Computed values

crystal  symmetry  functional  result
Hf3SiO8  Cmmm  BLYP  cell volume (24 atoms) 284.6 Å³
HfFeAl5  P4/mmm  r²SCAN  cell volume (7 atoms) 110.8 Å³; volume per atom 15.82 Å³
CdPbZr2S6  Pmm2, #25  GGA-PBEsol  cell volume (10 atoms) 256.1 Å³
GaInNAs  P3m1, #156  GGA-PBEsol  cell volume (Z = 1) 74.53 Å³; volume per atom 18.63 Å³
Cu3AgCl4  I-42m, #121  OFR2  cell volume 323.5 Å³; number of atoms in the cell 16; volume per atom 20.22 Å³
MgSnS2  P6_3mc, #186  r2SCAN+rVV10  cell volume (Z = 2) 199.0 Å³
MnAlB3O7  Cmme  r2SCAN+U  cell volume (Z = 4) 396.0 Å³
CdZnSeTe  R3m, #160  Stillinger-Weber (force field)  cell volume (hexagonal axes) 334.0 Å³; number of formula units Z 3